{"formula": "TiCoGe", "sg": "No. 186", "xc": "TM", "cell volume V (6 atoms) [Å³]": 81.28}